{"compound": "intermetallic Sr2Ag3Ga5", "space_group": "P-4m2", "method": "r²SCAN", "imaginary part of the interband dielectric function at 0.5 eV": 59, "imaginary part of the interband dielectric function at 0.75 eV": 34, "imaginary part of the interband dielectric function at 1 eV": 36, "imaginary part of the interband dielectric function at 1.25 eV": 22, "imaginary part of the interband dielectric function at 1.5 eV": 27, "imaginary part of the interband dielectric function at 2 eV": 16}
{"compound": "intermetallic In5Ga5Sn", "space_group": "P-6m2", "method": "r²SCAN", "main component V_zz of the EFG tensor at Sn [×10²¹ V/m²]": 2.18, "η_Q(Sn)": 0.00}
{"compound": "AgMgInSe3 (silver magnesium indium selenide)", "space_group": "Cm", "system": "at 300 K", "method": "r2SCAN+rVV10", "κ_L,a [W/(m K)]": 0.93, "lattice thermal conductivity along [010] [W/(m K)]": 1.5, "lattice thermal conductivity along the c axis [W/(m K)]": 0.91}
{"compound": "Tl4PbI6 (thallium lead iodide)", "space_group": "Pbam", "method": "r2SCAN+rVV10", "Tl RMS displacement per axis at 298 K [Å]": 0.193, "Pb RMS displacement per axis at 298 K [Å]": 0.153, "I RMS displacement per axis at 298 K [Å]": 0.157}
{"compound": "AlP/AlAs0.25P0.75 heterojunction, coherently strained to (001)-oriented GaAs", "method": "HSE06 + spin-orbit coupling", "ΔE_c (AlAs0.25P0.75 relative to AlP) [eV]": 0.092, "ΔE_v (AlP relative to AlAs0.25P0.75) [eV]": -0.109, "calculated E_g(AlP) [eV]": 1.886, "calculated E_g(AlAs0.25P0.75) [eV]": 1.870}
{"compound": "ScAsO3", "space_group": "C2/c", "method": "r²SCAN", "square root of the a-axis mean-square displacement of Sc at 298 K [Å]": 0.076, "u_rms(Sc) along b at 298 K [Å]": 0.082, "r.m.s. amplitude of thermal vibration of Sc along the c-axis at T = 298 K [Å]": 0.071, "square root of the a-axis mean-square displacement of As at 298 K [Å]": 0.082, "u_rms(As) along b at 298 K [Å]": 0.074, "r.m.s. amplitude of thermal vibration of As along the c-axis at T = 298 K [Å]": 0.079}
{"compound": "intermetallic TiTa5", "space_group": "Cmmm", "method": "r²SCAN", "second-order elastic constant C44 [GPa]": 71.5, "second-order elastic constant C55 [GPa]": 65.1, "second-order elastic constant C66 [GPa]": 42.9}
{"compound": "Co2NiSi2", "space_group": "R3m", "method": "HISS", "calculated bandgap energy [eV]": 0.0}